Sc₆Ir₅ (space group Immm, no. 71) by HSE06 -> conventional cell volume (Z = 2) 391.1 Å³